Computed values

Compound  Space group  System  Theory  Remark  Result
iron arsenic sulfide  P2<sub>1</sub>/c  Vac<sub>Fe</sub>, in the growth regime where the defect forms most readily  r2SCAN with HSE06 band edges  further charges may be stable  E<sub>f</sub>(q = +2, E<sub>F</sub> = E<sub>VBM</sub>) 2.16 eV; E<sub>f</sub>(q = +1, E<sub>F</sub> = E<sub>VBM</sub>) 1.98 eV; E<sub>f</sub>(q = 0, E<sub>F</sub> = E<sub>VBM</sub>) 2.71 eV; E<sub>f</sub>(q = -1, E<sub>F</sub> = E<sub>VBM</sub>) 3.60 eV; E<sub>f</sub>(q = -2, E<sub>F</sub> = E<sub>VBM</sub>) 4.95 eV; E<sub>f</sub>(q = -3, E<sub>F</sub> = E<sub>VBM</sub>) 6.45 eV
I4/mmm Gd2BiO2(001) on F-43m ZnS(100)  -  -  r2SCAN+rVV10  this method failed a lab check: work of separation  work per unit area to separate the interface into two free surfaces 2.62 J/m^2
intermetallic Ca<sub>5</sub>Pt<sub>3</sub>  I4/mcm  -  DFT (r2SCAN)  -  number of electrons outside the atoms per formula unit 0.04
WSe3  Pbcm  -  DFT (PBEsol)  -  calculated band gap 0.00 eV
Sc2ZrRh3  Cmmm  -  DFT (r2SCAN)  -  bandwidth of hyperbolic dispersion 0.00 eV; mean ε2 over 800–2500 nm (interband only, no Drude term) 25
C<sub>21</sub>H<sub>14</sub>ClFO<sub>2</sub>  P-1  -  r2SCAN+rVV10  -  energy separation between the two highest valence bands 0.02 eV
Ti<sub>4</sub>GeN<sub>2</sub>  Cmcm  -  DFT (PBEsol)  -  ω<sub>log</sub> 31.2 meV; electron–phonon coupling constant times mean square phonon energy 471 meV²
intermetallic TiNiCu  I4mm  -  DFT (r2SCAN)  -  N_3d(E<sub>F</sub>) of Ti in states/(eV·Ti atom) 0.62; N_3d(E<sub>F</sub>) of Ni in states/(eV·Ni atom) 0.30; N_3d(E<sub>F</sub>) of Cu in states/(eV·Cu atom) 0.043
CdHg2SSe2  Cmc21  -  Stillinger-Weber (force field)  without LO-TO splitting  ω<sub>max</sub>(Γ) 352 cm-1
monoclinic Zn<sub>3</sub>Mo<sub>2</sub>O<sub>9</sub> (101) covered by monoclinic ScTaO<sub>4</sub> (11-1)  -  -  r2SCAN+rVV10  -  work per unit area to separate the interface into two free surfaces 1.01 J/m^2; shortest film–substrate distance 1.97 angstrom; interface dipole potential 0.51 eV
Sr21La6O26  I4/mmm  (111) surface  DFT (r2SCAN)  -  surface energy σ 0.65 J/m^2
AgSbOS  P21  -  DFT (r2SCAN)  -  r2SCAN-calculated gap in the absence of spin-orbit effects 0.80 eV